Calculated properties

With PBE0, we obtain for C6H10Br2N2Pt (P21/c) (at 4 GPa) a calculated VBM–CBM gap of 4.3 eV.
With linear response in r2SCAN, we obtain for monoclinic Hf$_4$S (P2/c, monoclinic) an electron-phonon coupling constant λ (r2SCAN) of 0.51.
Calculations on Rh2GeP (P21/c) with DFT-r2SCAN yield a Ge-site V$_{zz}$ of 9.32 ×10²¹ V/m², an asymmetry parameter of the electric field gradient at Ge of 0.78, a magnitude of C$_Q$(Ge) of 44.2 MHz, a maximum germanium nuclear quadrupole resonance (NQR) frequency of 6.98 MHz, a P-site V$_{zz}$ of -4.07 ×10²¹ V/m² and an asymmetry parameter of the electric field gradient at P of 0.30.
With DFT-r2SCAN, we obtain for MnFe3 (Imm2) a net spin moment of 3.0 Bohr magnetons per atom.
With Meep, on r2SCAN, we obtain for Ta2IrAl3 (P63/mmc) a dense-line contrast of the mask of 95.8 % and a two-pitch best-focus delta of the mask of 6.1 nm.
Calculations on B2 TiRu (Pm$\bar{3}$m, cubic) (-0.5% uniaxial strain along [111]) with PBEsol+DMFT yield a largest persistent d-electron local moment in the paramagnet of 0.049 μB, a largest instantaneous d-electron local moment of 1.555 μB and a quasiparticle mass renormalization of 1.113.
With DFT-HSE06, we obtain for I on Te's site in BaAl2Te4 (P4/nbm) (remark: further charges may be stable) a (1+/0) level relative to the valence band maximum of 2.20 eV and a (1+/0) level's depth below the conduction band minimum of 0.05 eV.
Calculations on Ba2Bi2O2Se3 (C2/m) with HSE06 with spin–orbit coupling yield a Seebeck coefficient S (undoped, DOS scattering, 900 K) of 146 μV K⁻¹.